DFT-PBEsol predicts that Ni3InSnS2 (space group R-3m) has a unit cell volume (hexagonal axes, Z = 3) of 327.1 Å³.

DFT (r2SCAN) gives Y$_4$AsTe$_3$ (space group Cmmm) a unit cell volume (16 atoms) of 452.8 Å³.

r2SCAN+rVV10 gives YTe2S (space group Cmcm) a unit cell volume of 427.8 Å³ and a number of formula units Z of 4.

DFT (LDA) gives AgSbI4 (space group P3m1) a unit cell volume (6 atoms) of 191.4 Å³.

DFT-PBEsol predicts that antiperovskite Ti$_3$AlC has a unit cell volume (5 atoms) of 71.02 Å³.

PET-OMat-S (machine-learned potential) gives CdZn$_4$Se$_5$ (space group I-4m2) a unit cell volume of 496.0 Å³ and a number of formula units Z of 2.

r2SCAN+rVV10 gives ScAsO$_3$ (space group R3m) a unit cell volume (hexagonal axes, 15 atoms) of 215.1 Å³.

DFT-PBEsol predicts that PbCoF$_4$ (space group C2/m) has a unit cell volume of 179.5 Å³ and a number of atoms in the cell of 12.

DFT (r2SCAN) predicts that InGaAlP$_3$ (space group P3m1) has a unit cell volume (Z = 1) of 132.5 Å³.

DFT (r2SCAN) gives YF$_3$ (space group Fm-3m) a unit cell volume of 168.5 Å³ and a number of atoms in the cell of 16.

r2SCAN+rVV10 gives HfCl$_2$ (space group R3m) a unit cell volume (hexagonal axes, Z = 3) of 186.3 Å³ and a volume per atom of 20.70 Å³.

GFN1-xTB (tight binding) gives LiPt$_7$ (space group Fm-3m) a unit cell volume of 500.7 Å³ and a number of atoms in the cell of 32.